When Nb3ReS8 [R3m] is calculated with HSE06+D3(BJ), the calculated energy band gap is 0.52 eV.

We ran r2SCAN+U on tetragonal AlNdCaO4 [#107] and found that its shear elastic modulus is 103 GPa and its tensile modulus is 258 GPa.

We ran r2SCAN+U on tetragonal V4GaLiO8 [#82] and found that its energy above the convex hull is 3 meV/atom and its mass per unit volume is 4.68 g/cm^3.

We ran r2SCAN shifted to the HSE06 gap on triclinic Be8K6O11 [#2] and found that its zero-frequency electronic refractive index is 1.59, its high-frequency relative permittivity is 2.53, its RI at 589 nm is 1.61, its Δn (long-wavelength limit) is 0.019, its Δn at 589 nm is 0.021 and its reciprocal dispersive power is 60.

We ran optB86b-vdW on KCu4P3 [R-3m] and found that its near-Fermi-level density of states (DOS, window half-width ≈ 0.2 eV) is 0.469 states/eV per atom.

When the (100) surface of CaCr2O4 [Pnma] (ending in Ca over O) is calculated with r2SCAN+U, the outward displacement of the outermost Ca atoms relative to the slab centre is -0.25 angstrom.

When triclinic C11H11NO6 [#2] is calculated with r2SCAN+rVV10, the first-neighbor distance r(H–O) is 1.01 angstrom, the first-neighbor distance r(C–H) is 1.08 angstrom, the first-neighbor distance r(C–O) is 1.23 angstrom, the first-neighbor distance r(O–N) is 1.23 angstrom and the NN C–C separation is 1.38 angstrom.

We ran DFT (r2SCAN) on cubic IrNaRb2O6 [#225] and found that its energy above the convex hull is 73 meV/atom, its E_coh is 3.80 eV/atom, its mass per unit volume is 5.34 g/cm^3 and its formation energy with SOC is -1.130 eV/atom.

We ran DFT (r2SCAN) on monoclinic ordered Ta0.5Nb0.5As0.5P0.5 [#7] ((010) biaxial strain, ε = +0.5%) and found that its lowest optical phonon frequency at Γ (imaginary shown as negative) is 118.0 cm^-1.

We ran r2SCAN+rVV10 on HfBeAs2 [P3m1] and found that its volume per atom is 18.7 Å³ per atom.

We ran BEEF-vdW on orthorhombic ordered SrSi0.5Ge0.5O3 [#51] ((2,2) superlattice) and found that its calculated energy band gap is 0.60 eV.

When rhombohedral OsNi3Ce2 [#166] is calculated with DFT (r2SCAN), the reflectance dip wavelength is 410 nm and the dip reflectivity R_dip is 56 %.

We ran r2SCAN + SOC on hole carriers in farringtonite magnesium phosphate (remark: The holes are so heavy that they may hop rather than move in bands, which the calculation assumes) and found that its 900 K Seebeck coefficient when doped to 1e+18 carriers per cubic centimeter is 863 μV/K, its 900 K Seebeck coefficient when doped to 1e+19 carriers per cubic centimeter is 665 μV/K, its 900 K Seebeck coefficient when doped to 1e+20 carriers per cubic centimeter is 466 μV/K and its 900 K Seebeck coefficient when doped to 1e+21 carriers per cubic centimeter is 267 μV/K.

When P63/mmc Mo2GaC(10-10) on Fm-3m BaS(100) is calculated with r2SCAN+rVV10 (remark: this method failed a lab check: work of separation), the W_sep is 0.625 J/m2.

When monoclinic neodymium hydroxychloride (Nd(OH)2Cl) [#11] is calculated with DFT (r2SCAN) (remark: 4f levels left out), the energy above the convex hull is 0.0 meV/atom and the mass per unit volume is 4.65 g/cm^3.

When tetragonal ZnPt6Ru [#123] is calculated with DFT (r2SCAN), the mean net atomic charge of Ru from Bader analysis is 0.62 e, the mean net atomic charge of Pt from Bader analysis is -0.23 e and the mean net atomic charge of Zn from Bader analysis is 0.79 e.

When orthorhombic CuYS2 [#62] is calculated with r2SCAN shifted to the HSE06 gap, the a-axis refractive index at 589 nm is 2.66, the RI at 589 nm (along b) is 2.82 and the RI at 589 nm (along c) is 2.85.

We ran HSE06 + SOC on electrons in PdPt3Se8 [R-3m] and found that its 600 K Seebeck coefficient when doped to 1e+18 carriers per cubic centimeter is -73 μV/K, its 600 K Seebeck coefficient when doped to 1e+19 carriers per cubic centimeter is -93 μV/K, its 600 K Seebeck coefficient when doped to 1e+20 carriers per cubic centimeter is -131 μV/K and its 600 K Seebeck coefficient when doped to 1e+21 carriers per cubic centimeter is -47 μV/K.

When triclinic Ni3MgLi3O8 [#1] is calculated with r2SCAN+U, the depth of the opposite-spin VBM below the overall VBM is 0.46 eV and the opposite-spin conduction band edge above the CBM is 0.31 eV.

We ran DFT (r2SCAN) on hexagonal Ga3Sc5Y [#193] and found that its yttrium 4d density of states at the Fermi energy per eV per yttrium atom is 0.90, its scandium 3d density of states at the Fermi energy per eV per scandium atom is 1.16, its gallium 4s density of states at the Fermi energy per eV per gallium atom is 0.007 and its gallium 4p density of states at the Fermi energy per eV per gallium atom is 0.17.

We ran r2SCAN with HSE06 band edges on a missing As atom in cubic platinum diarsenide (PtAs2) [#205] (in the growth limit that most favours this defect) (remark: further charges may be stable) and found that its formation energy with the Fermi level at midgap is 2.48 eV.

When rhombohedral Sn2In2Sr [#166] is calculated with DFT (r2SCAN), the bulk modulus B_0 is 35 GPa.

When trigonal ordered Mg0.75Cd0.25Se0.125S0.875 [#156] (temperature: 300) is calculated with Boltzmann equation in the hybrid HSE06, the average lattice thermal conductivity at 300 K from the Boltzmann transport equation (HSE06) is 10.66 W/(m·K), the κ_L along the lowest-κ direction at 300 K (HSE06, BTE) is 2.76 W/(m·K), the lattice thermal conductivity anisotropy ratio κ_max/κ_min at 300 K (BTE, HSE06) is 5.29, the HSE06-BTE average phonon linewidth normalized by frequency at 300 K is 1.05 % and the relative weight of the Wigner coherence term in κ_lat at 300 K (BTE with the HSE06 hybrid functional) is 1.55 %.

When Na3YSc2Se6 [C2/m] is calculated with DFT (r2SCAN), the energy above the convex hull is 7 meV/atom, the E_coh is 4.43 eV/atom and the mass per unit volume is 4.18 g/cm^3.